Computed values

Task: estimate the r2SCAN+rVV10 result for trigonal Ba2CaSe3 (barium calcium selenide) (#164) (calculated at 300 K).
Answer: lattice thermal conductivity within one 100 nm grain (a) 3.0 W/(m K), lattice thermal conductivity within one 100 nm grain (b) 3.0 W/(m K) and lattice thermal conductivity within one 100 nm grain (c) 2.5 W/(m K)

Task: estimate the r2SCAN+rVV10 result for SrSn2P2 (R-3m).
Answer: colour CIELAB (L*) 72, colour CIELAB (a*) 0.00, colour CIELAB (b*) -6 and colour CIELAB (C*) 6

Task: estimate the DFT-r2SCAN result for orthorhombic CuSrBaGe2Si (#69).
Answer: interband ε2 (3 eV) 11 and interband ε2 (5 eV) 7.3

Task: estimate the DFT-PBEsol result for monoclinic Ru2Ga intermetallic (#11) (remark: doubtful: it relaxed to a cell whose proportions differ from the given one's by over 8%).
Answer: volume 13.4 Å³/atom